We ran mBEEF on neutral Zn on the Al site (Zn$_{\mathrm{Al}}$) in Al$_{2}$ZnPd$_{4}$La (space group R$\bar{3}$m, no. 166) (32-atom cell) and found that its DOS near E$_{F}$ (about ±0.4 eV) is 0.440 states/eV per atom.

We ran SCAN on Al$_{4}$W (space group Cm, no. 8) and found that its DOS near E$_{F}$ (about ±0.4 eV) is 0.314 states/eV per atom.